Computed values

Ga$_{4}$Se$_{3}$S (space group #186) / HSE06+D3 / unit cell volume: 381.1 Å³ / number of formula units Z: 2 / volume per atom: 23.82 Å³
CaCu5-type YCu5 (space group P6/mmm) / DFT-PBEsol / unit-cell volume: 85.88 Å³ / number of formula units Z: 1
RbCrHfF$_{7}$ (space group #63) / r²SCAN+U / volume of the unit cell (40 atoms): 606.8 Å³
ordered InCaAs$_{0.5}$Sb$_{0.5}$ (space group #99) / DFT-PBE / volume of the conventional unit cell: 178.6 Å³ / number of atoms in the cell: 6 / volume per atom: 29.77 Å³
V$_{2}$MoO$_{6}$ (space group #162) / DFT-PBEsol / volume of the unit cell: 89.57 Å³ / number of formula units Z: 1
Hf$_{2}$N (space group #136) / DFT-PBEsol / unit cell volume (6 atoms): 90.43 Å³ / volume per atom: 15.07 Å³
Nb$_{2}$WSiGe$_{5}$ (space group #5) / hybrid DFT (HSE06) / volume of the unit cell (Z = 2): 276.1 Å³
ordered ZnS$_{0.25}$Se$_{0.75}$ (space group #26) / hybrid DFT (HSE06) / unit cell volume (16 atoms): 357.0 Å³